1. Mg2AlTaO6 in Fm-3m: r2SCAN (remark: doubtful) hole mass (harmonic mean over directions) 1.376 m_e
2. Al2NP in Pmn2_1: mBJ (remark: doubtful) hole mass (harmonic mean over directions) 0.456 m_e
3. C27H20OSe2 in P-1: r²SCAN+D3(BJ) (remark: doubtful: the cell isn't fully relaxed) hole mass (harmonic mean over directions) 4.602 m_e
4. NaAgI6 in P-1, +0.75% biaxial strain in the (001) plane: PBEsol hole mass (harmonic mean over directions) 0.251 m_e, energy relative to the unstrained cell 0.167 meV/atom, mean in-plane stress, positive in tension 0.097 GPa